Computed values

CsPbZrF7 (Cmc21) by r2SCAN → formation enthalpy -3.4 eV/atom
WTa3 (P4/mmm, tetragonal), using the WMo3 cell parameters by r2SCAN → resistivity–mean free path product in the basal plane 4.529 10⁻¹⁶ Ω m², ρ × λ parallel to the c axis 5.005 10⁻¹⁶ Ω m²
WRuSi (F-43m, cubic) by RPBE → calculated bandgap 0.0 eV
Ni5Ge3 (C2/c, monoclinic) by r2SCAN → theoretical density 8.77 g/cc, energy relative to the most stable decomposition products -4 meV atom⁻¹, E_coh per atom 4.63 eV/atom, N(EF) 0.56 per eV per atom